Calculations on Fe3GaSi2 (space group P212121, no. 19) with r2SCAN+rVV10 yield a ρ of 7.04 g cm⁻³, a signed distance to the hull of all other phases (positive above) of 65 meV atom⁻¹, an energy of cohesion of 4.75 eV per atom and a D(EF) of 0.46 per eV per atom.

Calculations on TlAg2PdBr8 (space group P2/m) with HSE06 yield a computed band gap Eg of 0.0 eV.

With r2SCAN+rVV10 and r2SCAN, we obtain for CsSbS2 (space group P21/c) an electron–LO-phonon coupling constant αe of 3.51, an electron polaron binding energy Ep of 71 meV and a mean longitudinal optical phonon energy of 20 meV.

Calculations on CsAgCdF6 (space group Imma, no. 74) with r²SCAN yield an E_hull of 72 meV atom⁻¹, an energy of cohesion of 3.15 eV per atom and a ρ of 4.89 g cm⁻³.

With r2SCAN shifted to the HSE06 gap, we obtain for iron disilicide (space group Cmce, no. 64) a computed absorption onset relative to the band gap of 0.28 eV, a direct-transition absorption onset at α = 10 × 10⁴ cm⁻¹ of 2.02 eV, an α at 589 nm (direct transitions only) of 19 per μm and an ideal solar cell efficiency for a 0.5 μm thick absorber with direct absorption only of 21.0 %.

With HSE06, we obtain for Al substituting for Si (Al_Si) in amorphous O-Hf-Si (16.7 at.% Hf and 16.7 at.% Si, balance O) (remark: this method missed its lab check; a learned potential made the glass; only 2 of 6 sites gave a value) a SD of vertical charge transition level from E_VBM across defect sites (q: -1 → 0) of 0.07 eV.

Calculations on LiPbP3O9 (space group P-1, no. 2) with HSE06 yield an optical permittivity ε_opt of 2.81, an index of refraction (n) of 1.68, a refractive index anisotropy (Δn) of 0.030, an electronic zero-frequency reflectivity R(0) of 0.064 and an electronic contribution to the polarizability of 16.0 Å³ per formula unit.

With r²SCAN, we obtain for CuMg4O5 (60-1) (space group C2/m, no. 12) (top layer CuMg4O5, then CuMg4O5, from the bulk band edges) a surface ionization potential (IP) of 4.1 eV.